Computed values

Calculations on ZrLiSb (space group P6_3/mmc) with r²SCAN yield a total magnetic moment of 0.91 μB/formula unit. Calculations on VTi2C3 (space group P6_3/mmc) with GGA-PBEsol yield a total magnetic moment of 0.00 μB/formula unit.